DFT results

We ran r²SCAN on hexagonal Al2CaO4 and found that its conventional cell volume (Z = 6) is 535.9 Å³.

When Al3AuIr2Zr3 (P-62m) is calculated with r²SCAN, the conventional cell volume (Z = 1) is 159.4 Å³.

We ran r²SCAN on RhUSi (Pnma) and found that its conventional cell volume is 216.7 Å³ and its number of formula units Z is 4.

When Pd4Mn (I4/m) is calculated with r²SCAN, the conventional cell volume (10 atoms) is 149.4 Å³.

We ran r²SCAN on Be4Cu3As (Im-3m) and found that its conventional cell volume (Z = 2) is 167.0 Å³.

We ran r²SCAN+rVV10 on PdRh (P4/mmm) and found that its conventional cell volume (2 atoms) is 28.42 Å³.

When Au4Ta (I4/m) is calculated with PET-OMat-S (machine-learned potential), the conventional cell volume is 176.7 Å³, the number of atoms in the cell is 10 and the volume per atom is 17.67 Å³.

When Zn2OSe (I-42d) is calculated with r²SCAN, the conventional cell volume (16 atoms) is 262.6 Å³.

When Zn3HgSeTeS2 (Pmm2) is calculated with r²SCAN, the conventional cell volume is 190.7 Å³, the number of atoms in the cell is 8 and the volume per atom is 23.84 Å³.

We ran r²SCAN on CdGe4Se5 (I4/mmm) and found that its conventional cell volume (20 atoms) is 447.5 Å³.

We ran LAK on Ru2Ni2GeSi (P4mm) and found that its conventional cell volume (6 atoms) is 79.53 Å³.

When Ag2GeTe3 (Imm2) is calculated with GGA-PBEsol, the conventional cell volume (Z = 2) is 363.8 Å³.

We ran PET-MAD-S 1.6 (machine-learned potential) on AlInCTe (R3m) and found that its conventional cell volume (hexagonal axes) is 270.6 Å³ and its number of atoms in the cell is 12.

When ZnLaSbN (R3m) is calculated with r²SCAN+D3(BJ)-ATM+SOC, the conventional cell volume (hexagonal axes, Z = 3) is 273.7 Å³.

We ran SevenNet-l3i5 (machine-learned potential) on GeSi5C5Sn (Pm) and found that its conventional cell volume is 150.7 Å³, its number of formula units Z is 1 and its volume per atom is 12.56 Å³.

We ran r²SCAN+U on Mn2Mg4SiO8 (I4/mmm) and found that its conventional cell volume (Z = 2) is 306.3 Å³ and its volume per atom is 10.21 Å³.

When YPd4Ag (F-43m) is calculated with HISS, the conventional cell volume is 422.1 Å³ and the number of formula units Z is 4.

When TiRuO3 (P21/m) is calculated with HSE, the conventional cell volume (Z = 2) is 114.9 Å³.

When PbBaBO3Br (P3) is calculated with r²SCAN, the conventional cell volume (7 atoms) is 162.1 Å³.

When Au2Cu8Si (C2/m) is calculated with r²SCAN, the conventional cell volume (22 atoms) is 279.6 Å³.

We ran HISS on Al2Au3PdZr2 (P3m1) and found that its conventional cell volume is 143.7 Å³, its number of atoms in the cell is 8 and its volume per atom is 17.96 Å³.

When Zn4MgO5 (I-4m2) is calculated with DFT-LDA, the conventional cell volume is 228.7 Å³ and the number of formula units Z is 2.

When Cu2MgPr (R-3m) is calculated with r²SCAN, the conventional cell volume (hexagonal axes) is 242.6 Å³, the number of atoms in the cell is 12 and the volume per atom is 20.22 Å³.

We ran GGA-PBEsol on Sn3Ge3N8 (Imm2) and found that its conventional cell volume is 325.1 Å³ and its number of formula units Z is 2.

We ran GGA-PBEsol on ZnHg3SeTe3 (P4/mmm) and found that its conventional cell volume is 201.8 Å³ and its number of formula units Z is 1.

When Zn3CdS2Te2 (P3m1) is calculated with r²SCAN, the conventional cell volume is 203.7 Å³, the number of atoms in the cell is 8 and the volume per atom is 25.46 Å³.

When ZnN (F-43m) is calculated with rMS-RPBEl, the conventional cell volume (Z = 4) is 95.30 Å³.

When PtYSb (F-43m) is calculated with MS2, the conventional cell volume is 280.8 Å³, the number of atoms in the cell is 12 and the volume per atom is 23.40 Å³.

When RuW6Ta (P4/mmm) is calculated with r²SCAN, the conventional cell volume (8 atoms) is 126.9 Å³.

We ran r²SCAN on KH2N (Cm) and found that its conventional cell volume is 109.1 Å³ and its number of atoms in the cell is 8.

We ran r²SCAN+rVV10 on Sn2HfO4 (P21/c) and found that its conventional cell volume is 412.4 Å³, its number of atoms in the cell is 28 and its volume per atom is 14.73 Å³.

We ran SevenNet-0 (machine-learned potential) on L11 PtCu (R-3m) and found that its conventional cell volume (hexagonal axes, 6 atoms) is 84.25 Å³ and its volume per atom is 14.04 Å³.